ordered LiAgSnSb1.5As0.5 (Fmm2) was studied in PET-OMat-S (machine-learned potential), where its unit cell volume equals 1087 Å³ and its number of atoms in the cell equals 40.
MgHg2S2Se (I4mm) was studied in r²SCAN, where its unit cell volume (Z = 2) equals 256.7 Å³.
the Cr-In compound CrIn (P4/nmm) was studied in HSE06 (remark: not the ground state; doubtful), where its unit cell volume equals 68.76 Å³, its number of atoms in the cell equals 4 and its volume per atom equals 17.19 Å³.
ordered SrS0.5Te0.5 (P4/mmm) was studied in HSE06, where its unit cell volume equals 131.5 Å³ and its number of atoms in the cell equals 4.